Calculations on C<sub>5</sub>H<sub>8</sub>O<sub>4</sub>Se<sub>2</sub> in P1 with r²SCAN+D4 yield a volume of the unit cell (19 atoms) of 227.6 Å³. Calculations on fcc Ca with LDA yield a cell volume V (4 atoms) of 151.9 Å³ and a volume per atom of 37.98 Å³. With r2SCAN, we obtain for pyrite-type OsSe<sub>2</sub> a volume of the conventional unit cell (12 atoms) of 213.4 Å³ and a volume per atom of 17.78 Å³. With LDA, we obtain for In<sub>4</sub>PAs<sub>3</sub> in P-4m2 a volume of the unit cell of 217.0 Å³, a number of atoms in the cell of 8 and a volume per atom of 27.13 Å³. Calculations on ScAl<sub>4</sub>P<sub>5</sub> in I-4 with GFN1-xTB (tight binding) yield a unit-cell volume (20 atoms) of 428.0 Å³. Calculations on ScAl<sub>6</sub>BP<sub>8</sub> in P3m1 with PBEsol yield a cell volume V (Z = 1) of 318.7 Å³. With r2SCAN, we obtain for Si<sub>4</sub>CSn<sub>3</sub> in P-4m2 a cell volume of 177.5 Å³ and a number of formula units Z of 1. Calculations on Ga<sub>7</sub>FeN in I4mm with SevenNet-0 (machine-learned potential) yield a cell volume V (18 atoms) of 267.7 Å³. Calculations on CaZn<sub>2</sub>Sn<sub>2</sub> in Fmmm with SG4 yield a cell volume of 456.6 Å³, a number of atoms in the cell of 20 and a volume per atom of 22.83 Å³. With r2SCAN, we obtain for Pb7CdTe8 in Pmmm a cell volume (16 atoms) of 544.6 Å³. Calculations on SrMg in Pm-3m with r²SCAN+D3(BJ) yield a unit cell volume (Z = 1) of 72.40 Å³ and a volume per atom of 36.20 Å³. With r2SCAN, we obtain for MnV2O4 in I41/amd a unit cell volume (Z = 4) of 302.1 Å³. Calculations on MgNi<sub>2</sub> in P6<sub>3</sub>/mmc with r2SCAN yield a unit cell volume of 154.0 Å³ and a number of formula units Z of 4. With r2SCAN, we obtain for NbPd9Cd2 in P4/mmm a unit-cell volume (12 atoms) of 188.3 Å³ and a volume per atom of 15.69 Å³. With SevenNet-l3i5 (machine-learned potential), we obtain for BaAgSn in P4/nmm a volume of the conventional unit cell (Z = 2) of 194.4 Å³ and a volume per atom of 32.41 Å³. With PBEsol, we obtain for Ta2MnIr2NiZn2 in P-4m2 a cell volume V (Z = 1) of 110.8 Å³ and a volume per atom of 13.85 Å³.